Within DFT-HSE06, monoclinic CeMo2SbO9 [No. 15] is found to have a calculated minimum direct energy gap of 2.75 eV.
Within DFT-HSE06, tetragonal Hf2Pd2InBi [No. 122] is found to have a calculated minimum direct energy gap of 0.46 eV, a bandgap calculated with spin–orbit coupling (SOC) of 0.45 eV and a calculated minimum direct band gap with spin-orbit coupling of 0.45 eV.
monoclinic InF2 [No. 12] was studied in DFT-r2SCAN, where its calculated minimum direct energy gap equals 2.77 eV.
Within DFT-HSE06, rhombohedral Na2ZrBr6 [No. 148] is found to have a calculated minimum direct energy gap of 3.89 eV, a bandgap calculated with spin–orbit coupling (SOC) of 3.72 eV and a calculated minimum direct band gap with spin-orbit coupling of 3.76 eV.